According to PBEsol, ClHfS₂Tl (space group P2₁/m) (+3% [010] uniaxial strain, lateral dimensions fixed) has a lowest optical phonon at the zone centre (negative if imaginary) of 25.59 cm⁻¹. According to r2SCAN+U, CrF₆In (space group R-3) has an effective density of valence states at 300 K of 7.3e+20 per cm³, a distance to the next valence band of its spin of 0.03 eV and a distance to the valence top of the other spin of 2.25 eV. At the r2SCAN+rVV10 level, Ag₂BaCl₆ (space group Immm) shows a states at the Fermi level of 0.33 per eV per atom. According to r²SCAN, B₂EuGa₂O₇ (space group C2) has a quadrupole coupling size (Ga) of 34.8 MHz, a highest NQR line (Ga) of 17.6 MHz, a field gradient Vzz (B) of 2.66 ×10²¹ V/m², a field gradient's asymmetry (B) of 0.03, a quadrupole coupling size (B) of 2.61 MHz and a highest NQR line (B) of 1.31 MHz.